[r2SCAN meta-GGA] ErCoGe (Pnma): 11 component of the elastic stiffness tensor in Voigt notation = 191 GPa, 12 component of the elastic stiffness tensor in Voigt notation = 41.5 GPa, 13 component of the elastic stiffness tensor in Voigt notation = 61.5 GPa, 22 component of the elastic stiffness tensor in Voigt notation = 212 GPa, 23 component of the elastic stiffness tensor in Voigt notation = 77.3 GPa, 33 component of the elastic stiffness tensor in Voigt notation = 147 GPa
[r2SCAN meta-GGA] Ni1 Pt1 W1 (No. 15), (13-1) slab, spin polarisation off: surface energy per unit area = 2.7 J/m2